Computed values

According to r2SCAN, Mg$_{5}$Ag$_{2}$Ga in Pbam has a free-carrier plasma energy without interband screening of 5.11 eV, a minimum unscreened plasma energy over polarizations of 4.83 eV, a lowest volume plasmon energy E$_{p}$ of 11.05 eV, a −ε′/ε″ (633 nm) of 1.3, a percentage of solar radiation absorbed by an opaque slab of 20 % and a luminous transmittance T$_{lum}$ for a 10 nm thin film of 18 %.
At the r2SCAN level, ZrFeCoSn in F-43m shows a free-carrier plasma energy without interband screening of 3.42 eV, a lowest volume plasmon energy E$_{p}$ of 17.63 eV, a percentage of solar radiation absorbed by an opaque slab of 50 %, a luminous transmittance T$_{lum}$ for a 10 nm thin film of 27 % and an average interband dielectric loss factor ε″ over the 800–2500 nm band of 24.
According to r2SCAN, Mg$_{3}$BiN in C2/m has a free-carrier plasma energy without interband screening of 4.94 eV, a minimum unscreened plasma energy over polarizations of 1.91 eV, a lowest volume plasmon energy E$_{p}$ of 11.84 eV, a −ε′/ε″ (633 nm) of 0.17 and a percentage of solar radiation absorbed by an opaque slab of 45 %.
According to r2SCAN, Hf2InC in R3m has a free-carrier plasma energy without interband screening of 4.00 eV, a minimum unscreened plasma energy over polarizations of 1.43 eV, a lowest volume plasmon energy E$_{p}$ of 15.59 eV, a percentage of solar radiation absorbed by an opaque slab of 48 %, a luminous transmittance T$_{lum}$ for a 10 nm thin film of 30 % and a hyperbolic spectral bandwidth Δ(ħω) of 0.09 eV.
According to r2SCAN, LaMg$_{6}$Sn$_{6}$ in Immm has a free-carrier plasma energy without interband screening of 3.44 eV, a minimum unscreened plasma energy over polarizations of 2.81 eV, a lowest volume plasmon energy E$_{p}$ of 12.87 eV, a −ε′/ε″ (633 nm) of 0.15, a percentage of solar radiation absorbed by an opaque slab of 35 % and a luminous transmittance T$_{lum}$ for a 10 nm thin film of 16 %.
At the r2SCAN level, CaMg$_{2}$Zn in Cmcm shows a free-carrier plasma energy without interband screening of 5.04 eV, a minimum unscreened plasma energy over polarizations of 4.14 eV, a lowest volume plasmon energy E$_{p}$ of 10.63 eV, a −ε′/ε″ (633 nm) of 1.4, a percentage of solar radiation absorbed by an opaque slab of 24 % and a luminous transmittance T$_{lum}$ for a 10 nm thin film of 36 %.
At the r2SCAN level, Rh$_{5}$GaAl$_{4}$ in P4/mmm shows a free-carrier plasma energy without interband screening of 4.84 eV, a minimum unscreened plasma energy over polarizations of 4.62 eV, a lowest volume plasmon energy E$_{p}$ of 19.74 eV, a percentage of solar radiation absorbed by an opaque slab of 48 %, a luminous transmittance T$_{lum}$ for a 10 nm thin film of 33 % and a hyperbolic spectral bandwidth Δ(ħω) of 0.00 eV.
At the r2SCAN+rVV10 level, vulcanite CuTe in Pmmn shows a free-carrier plasma energy without interband screening of 5.34 eV, a minimum unscreened plasma energy over polarizations of 1.21 eV, a lowest volume plasmon energy E$_{p}$ of 16.56 eV, a −ε′/ε″ (633 nm) of 0.51 and a percentage of solar radiation absorbed by an opaque slab of 48 %.
At the r2SCAN level, Ta8Mo in I4/mmm shows a free-carrier plasma energy without interband screening of 6.74 eV, a minimum unscreened plasma energy over polarizations of 6.03 eV, a lowest volume plasmon energy E$_{p}$ of 22.77 eV, a −ε′/ε″ (633 nm) of 0.16, a percentage of solar radiation absorbed by an opaque slab of 34 % and a luminous transmittance T$_{lum}$ for a 10 nm thin film of 34 %.
According to r2SCAN, Ag$_{3}$Au$_{5}$ in Cmmm has a free-carrier plasma energy without interband screening of 8.04 eV, a minimum unscreened plasma energy over polarizations of 7.96 eV, a −ε′/ε″ (633 nm) of 6.4, a percentage of solar radiation absorbed by an opaque slab of 17 %, a luminous transmittance T$_{lum}$ for a 10 nm thin film of 64 % and a hyperbolic spectral bandwidth Δ(ħω) of 0.00 eV.
At the r2SCAN level, dichromium boride in Pnma shows a free-carrier plasma energy without interband screening of 3.01 eV, a minimum unscreened plasma energy over polarizations of 2.36 eV, a lowest volume plasmon energy E$_{p}$ of 23.34 eV, a percentage of solar radiation absorbed by an opaque slab of 41 %, a luminous transmittance T$_{lum}$ for a 10 nm thin film of 18 % and a hyperbolic spectral bandwidth Δ(ħω) of 0.00 eV.
At the r2SCAN level, ZrTaSi$_{2}$As$_{2}$ in P4mm shows a free-carrier plasma energy without interband screening of 3.77 eV, a minimum unscreened plasma energy over polarizations of 2.08 eV, a lowest volume plasmon energy E$_{p}$ of 19.60 eV, a percentage of solar radiation absorbed by an opaque slab of 51 %, a luminous transmittance T$_{lum}$ for a 10 nm thin film of 24 % and a hyperbolic spectral bandwidth Δ(ħω) of 0.00 eV.